GGA-PBEsol predicts that Sc2HfZrRh12 (space group I4/mmm) has a heat of formation of -0.66 eV/atom. HSE predicts that Mn2P2O7 (space group P2_1/c) has a calculated smallest direct gap of 5.14 eV. r²SCAN+rVV10 predicts that K2LaPuS4 (space group P2/m) has an E above hull of 3 meV/atom, a cohesive energy per atom of 4.85 eV/atom, a density ρ of 4.41 g/cm3 and a DFT+SOC formation energy of -2.076 eV/atom. HSE predicts that LaGdN2 (space group R-3m) has a calculated smallest direct gap of 0.93 eV.